First-principles data

We ran r2SCAN+U, with HSE06's ε∞ on Co1 O8 Ta2 Ti1 (space group Immm, no. 71) and found that its highest vibration at Γ, with the longitudinal shift is 848 cm⁻¹. We ran r2SCAN+U, with HSE06's ε∞ on Bi25 Fe1 O39 (space group P1, no. 1) and found that its highest vibration at Γ, with the longitudinal shift is 653 cm⁻¹. When Bi2VTe4 (space group R-3m) is calculated with r2SCAN+rVV10, with PBEsol+U's ε∞, the highest vibration at Γ, with the longitudinal shift is 188 cm⁻¹ and the largest principal refractive index is 4.86. When H1 Mo1 O2 (space group R3m, no. 160) is calculated with r2SCAN+U, with HSE06's ε∞, the highest vibration at Γ, with the longitudinal shift is 2645 cm⁻¹.